Compound & Space group & Case & Functional & Remark & Result \\
\hline
FeH2Cl2 & Cccm & - & r2SCAN+U+rVV10 & - & smallest hydrogen–hydrogen separation d$_{min}$ 0.75 Å; shortest Fe–Cl bond length 2.32 Å \\
BiBO3 & P21/c & C on O's site, site 4e at 0.43 0.61 0.33, in the growth that favours it most & r2SCAN with HSE06 band edges & further charges may be stable & formation energy ΔE$_{f}$ with the Fermi level at the center of the bandgap 5.04 eV \\